DFT results

crystal, space group, method, remark, B/G ratio, longitudinal acoustic velocity [km/s], S-wave velocity VS [km/s], Debye-averaged speed of sound [km/s], Debye characteristic temperature [K], κ_min [W/m·K], experimental value
RhNbO4, P2/c, r2SCAN meta-GGA, -, 3.04, 7.07, 3.38, 3.80, 509, 1.6, -
SrCdP4O12, P21/c, r2SCAN meta-GGA, -, 1.78, 5.04, 2.86, 3.18, 400, 1.1, -
TbB₁₂, Fm3̄m, r2SCAN meta-GGA, "metallic, and in good metals electrons carry most of the heat", 1.05, 10.6, 6.84, 7.51, 1113, 3.3, Debye temperature = 834 K
Mg₂Ag₃Sn₂, Immm, r2SCAN meta-GGA, "metallic, and in good metals electrons carry most of the heat", 3.39, 3.64, 1.67, 1.89, 203, 0.51, -
SrRh₂B₂, I4/mmm, r2SCAN meta-GGA, "metallic, and in good metals electrons carry most of the heat", 1.54, 5.36, 3.16, 3.50, 414, 1.0, -
Pd5Bi, Cmmm, r2SCAN meta-GGA, "metallic, and in good metals electrons carry most of the heat", 3.94, 4.08, 1.78, 2.01, 235, 0.66, -
Ba₃Zn₅In₂O₁₁, F4̄3m, r2SCAN meta-GGA, -, 2.39, 5.25, 2.72, 3.04, 374, 1.0, -
Ca₂SnTe₃, Immm, r2SCAN+rVV10, -, 1.66, 3.95, 2.28, 2.53, 237, 0.47, -